We ran r2SCAN on the (01$\bar{1}$2) surface plane of SrTi(BO$_{3}$)$_{2}$ (space group No. 148) (top layer half a layer of O, then B, O, half a layer of O and SrTi) and found that its perpendicular relaxation of the outermost oxygen atoms away from the slab's central plane is -1.82 Å.
We ran PBEsol+DMFT on FePt$_{4}$Pd$_{3}$ (space group No. 139) and found that its largest lasting magnetic moment of any d shell in the paramagnetic regime is 2.964 μ_B and its largest equal-time local magnetic moment of any d shell is 3.100 μ_B.
We ran r2SCAN on Zr$_{3}$Pt$_{3}$ZnIn$_{2}$ (space group No. 38) and found that its Fermi-level DOS projected onto Zr 4d orbitals (per eV per Zr atom) is 0.44, its Fermi-level DOS projected onto Pt 5d orbitals (per eV per Pt atom) is 0.13, its Fermi-level DOS projected onto Zn 3d orbitals (per eV per Zn atom) is 0.005, its Fermi-level DOS projected onto In 5s orbitals (per eV per In atom) is 0.018 and its Fermi-level DOS projected onto In 5p orbitals (per eV per In atom) is 0.30.
When AgIr$_{4}$S$_{8}$ (space group No. 12) is calculated with r2SCAN, the real relative permittivity (n² − k²) at 633 nm is 13 and the ε$_{2}$ at 633 nm is 6.7.
When Ba2Ir3PtSb4 (space group P-4m2) is calculated with r2SCAN, the DOS at E$_{F}$ is 0.51 per eV per atom.
When Y$_{2}$Fe$_{2}$CP$_{2}$ (space group No. 12) is calculated with r2SCAN, the ρλ product along the least favorable axis is 37.6 ×10⁻¹⁶ Ω m².
We ran PET-OMAD-S (machine-learned potential) on In3GaAs4 (space group P-4m2) (on the lattice of In3GaSb4) (remark: without LO-TO splitting) and found that its highest optical phonon frequency at Γ is 191 cm^-1.
We ran r2SCAN+U on Ti$_{4}$O$_{7}$ (tetratitanium heptaoxide) (space group No. 1) (gap: own, wavelength: 589, thickness: 30) and found that its computed energy of the absorption threshold above the fundamental gap is 0.05 eV, its computed E$_{P}$ at the smallest direct gap is 0.01 eV, its refractive index at a wavelength of 589 nm is 2.07 and its birefringence at 589 nm is 0.653.
When Sc2CoIr5B2 (space group P4/mbm) is calculated with r2SCAN, the principal component of the electric field gradient at the scandium site is -1.11 ×10²¹ V/m², the magnitude of the Sc quadrupole coupling constant is 5.93 MHz, the Sc NQR frequency ν$_{NQR}$ (highest line) is 1.27 MHz and the asymmetry parameter of the electric field gradient at Co is 0.00.
When the La$_{0.5}$Y$_{0.5}$Al$_{0.25}$Sc$_{0.75}$O$_{3}$–KTa$_{0.75}$Nb$_{0.25}$O$_{3}$ heterointerface, pseudomorphic on KTa$_{0.75}$Nb$_{0.25}$O$_{3}$(001) is calculated with a dielectric-dependent hybrid + SOC, the valence band offset of La$_{0.5}$Y$_{0.5}$Al$_{0.25}$Sc$_{0.75}$O$_{3}$ with respect to KTa$_{0.75}$Nb$_{0.25}$O$_{3}$ is -0.022 eV, the computed band gap of La$_{0.5}$Y$_{0.5}$Al$_{0.25}$Sc$_{0.75}$O$_{3}$ is 6.369 eV and the computed band gap of KTa$_{0.75}$Nb$_{0.25}$O$_{3}$ is 3.450 eV.
We ran r2SCAN+U on Er2Mn2O7 (space group Fd-3m) and found that its mean phonon frequency ⟨ω⟩ for Er atoms is 128 cm^-1, its mean phonon frequency ⟨ω⟩ for Mn atoms is 336 cm^-1 and its mean phonon frequency ⟨ω⟩ for O atoms is 464 cm^-1.
We ran r2SCAN on Ta$_{4}$Nb$_{4}$Pd (space group No. 139) and found that its lightness (L*) is 82, its a* (CIELAB colour) is 1, its b* is 4 and its CIELAB chroma C* is 5.
We ran r2SCAN+rVV10 on BaAgScTe$_{2}$Se (space group No. 63) and found that its formation energy relative to the convex hull is 46 meV per atom, its cohesive energy per atom is 4.34 eV per atom, its crystal density is 6.08 g cm⁻³ and its SOC-corrected formation energy is -1.450 eV per atom.
When ScRuIrGa (space group No. 47) is calculated with r2SCAN, the gallium 4s occupation number per atom is 1.1, the gallium 4s band centre (filled states only, Fermi level at zero) is -7.35 eV, the gallium 4p occupation number per atom is 2.3 and the gallium 4p band centre (filled states only, Fermi level at zero) is -3.48 eV.
We ran r2SCAN on Sr2Ru4Si3Ge (space group Amm2) (at 5 GPa) and found that its computed band gap E$_{g}$ is 0.0 eV.
We ran PET-OMAD-S (machine-learned potential) on Y$_{2}$Sc$_{2}$GaN$_{5}$ (space group No. 71) (remark: doubtful: the cell is unstable against strain in DFT) and found that its isotropic shear modulus μ (Hill approximation) is 99.97 GPa, its Young's modulus (Voigt–Reuss–Hill average) is 252.7 GPa, its Poisson's ratio (Voigt–Reuss–Hill average) is 0.264, its longitudinal sound velocity v$_{l}$ (polycrystalline) is 7.506 km s⁻¹, its polycrystalline transverse sound velocity is 4.252 km s⁻¹ and its Debye temperature Θ$_{D}$ from the average sound velocity is 610.9 K.
We ran r2SCAN+rVV10 on C10H14N2NiO6 (space group P21) and found that its electron DOS effective mass is 8.9 m_0, its effective density of states at the conduction band edge at room temperature is 6.6e+20 per cm³, its spacing of the two lowest conduction bands in the spin channel of the CBM is 0.00 eV, its m$_{h}$* is 11 m_0, its hole eff. mass (in-plane) is 8.2 m_0 and its hole DOS mass m$_{dh}$ is 6.6 m_0.
We ran r2SCAN+rVV10 on C$_{2}$H$_{8}$N$_{4}$O$_{6}$Zn (space group No. 2) and found that its C44 is 17.2 GPa, its C55 is 12.7 GPa, its C66 is 9.1 GPa, its C14 is -3.4 GPa, its C15 is -14.9 GPa and its C16 is 9.3 GPa.
We ran PBEsol on NaAu$_{3}$HfTe$_{4}$ (space group No. 215) (+3.6% biaxial strain in the (001) plane, other dimensions held) and found that its computed minimum direct band gap is 0.682 eV.
We ran r2SCAN on Li$_{2}$CaSiSe$_{4}$ (space group No. 121) and found that its energy separation between the two highest valence bands is 0.37 eV.
When AuO (space group C2/c) is calculated with HSE06 + SOC, the undoped Seebeck coefficient at room temperature in the density-of-states scattering model is 104 uV/K, the undoped Seebeck coefficient at 600 K in the density-of-states scattering model is 45 uV/K and the undoped Seebeck coefficient at 900 K in the density-of-states scattering model is 29 uV/K.
We ran r2SCAN on witherite (barium carbonate) (space group No. 62) and found that its mean phonon frequency ⟨ω⟩ for Ba atoms is 102 cm^-1, its mean phonon frequency ⟨ω⟩ for C atoms is 996 cm^-1 and its mean phonon frequency ⟨ω⟩ for O atoms is 475 cm^-1.
When La$_{2}$InGe$_{2}$ (space group No. 127) is calculated with r2SCAN, the lightness (L*) is 78, the a* (CIELAB colour) is 0.00, the b* is 4 and the CIELAB chroma C* is 4.
We ran r2SCAN+D3(BJ) on C10H10Br6IN2P (space group C2/m) and found that its mean atomic volume is 16 A^3/atom.